| Crystal | Space group | System | Functional | Mean isomer shift against Ir metal [mm/s] |
|---|---|---|---|---|
| Ir4BiS8 | C2/m | 193Ir Mössbauer spectrum | DFT (r2SCAN) | -0.41 |
| Ir3Ni3Ta2 | Pmmm | 193Ir Mössbauer spectrum | DFT (r2SCAN) | 0.83 |